Calculated properties

We ran PBEsol+DMFT on cubic Mn6Hf2B [Fm-3m, #225] and found that its γel is 131.76 mJ/(mol K²).
We ran PBEsol+DMFT on Hf3TiBi2As2 [P3m1] and found that its γel is 5.976 mJ/(mol K²).
When monoclinic CuTiZr [Cm, #8] is calculated with PBEsol+DMFT, the γel is 4.188 mJ/(mol K²).
We ran PBEsol+DMFT on orthorhombic NiZrB4 [Cmmm, #65] and found that its γel is 3.852 mJ/(mol K²).
When rhombohedral Cu5PtCo [R3m, #160] (+1.2% equibiaxial strain in (0001)) is calculated with PBEsol+DMFT, the γel is 52.794 mJ/(mol K²).
We ran PBEsol+DMFT on tetragonal Ir2FeW [P4/mmm, #123] and found that its γel is 7.328 mJ/(mol K²).
We ran PBEsol+DMFT on orthorhombic Ni5Si [Cmmm, #65] and found that its γel is 26.880 mJ/(mol K²).
We ran PBEsol+DMFT on monoclinic Pt2Co5 [C2/m, #12] and found that its γel is 108.57 mJ/(mol K²).
We ran PBEsol+DMFT on tetragonal CuSrO2 (uniaxially strained by +0.75% along [100]) and found that its γel is 2.708 mJ/(mol K²).
When orthorhombic MoWTaTi [Cmm2, #35] is calculated with PBEsol+DMFT, the γel is 11.964 mJ/(mol K²).
When CrAl [Fd-3m] is calculated with PBEsol+DMFT, the γel is 1.296 mJ/(mol K²).
When Ca3Nb2TiO9 [P-3m1] is calculated with PBEsol+DMFT, the γel is 13.10 mJ/(mol K²).
We ran PBEsol+DMFT on Ni2Cu2Zn [R-3m] and found that its γel is 24.265 mJ/(mol K²).
When CoAu5In4 [Cm] is calculated with PBEsol+DMFT, the γel is 15.38 mJ/(mol K²).
When tetragonal Pt10RhIr [I4/mmm, #139] is calculated with PBEsol+DMFT, the γel is 50.33 mJ/(mol K²).
When AgCu2Cl4 [P-42m] (at 2 GPa) is calculated with PBEsol+DMFT, the γel is 30.653 mJ/(mol K²).
We ran PBEsol+DMFT on trigonal PtRh2Mg6 [P-3m1, #164] (+2% equibiaxial strain in (0001)) and found that its γel is 6.075 mJ/(mol K²).
We ran PBEsol+DMFT on the (11-20) surface of RuNi2Cu [R3m] (6.4 Å film) and found that its γel is 33.048 mJ/(mol K²).
When tetragonal Nb2Se [P4/nmm, #129] is calculated with PBEsol+DMFT, the γel is 4.866 mJ/(mol K²).
When AlFe2B2 MAB phase is calculated with PBEsol+DMFT, the γel is 26.745 mJ/(mol K²).
When tetragonal Ni2B [I4/mcm, #140] (uniaxially strained by -2.4% along [001]) is calculated with PBEsol+DMFT, the γel is 5.868 mJ/(mol K²).
When rhombohedral MoWTaP3 [R3, #146] is calculated with PBEsol+DMFT, the γel is 7.182 mJ/(mol K²).
We ran PBEsol+DMFT on PtPd [Pmmn] and found that its γel is 9.692 mJ/(mol K²).
When cubic PbAlNi [F-43m, #216] is calculated with PBEsol+DMFT, the γel is 2.607 mJ/(mol K²).